| Formula | Symmetry | Theory | Result |
|---|---|---|---|
| Na3CeZr2S6 | C2/m | r²SCAN | dNN(Zr–S) 2.62 Å; dNN(Na–S) 2.77 Å; dNN(Ce–S) 2.80 Å |
| Sr₂AuAs₂ | #12 | r2SCAN+rVV10 | first-neighbor distance r(As–As) 2.49 Å; dNN(Au–As) 2.56 Å; dNN(Sr–As) 3.10 Å |
| TiSbS₄ | #12 | r2SCAN+rVV10 | dNN(Ti–S) 2.44 Å; dNN(Sb–S) 2.56 Å |
| La₈Si₅As | #82 | r²SCAN | dNN(La–Si) 3.05 Å; dNN(La–As) 3.08 Å |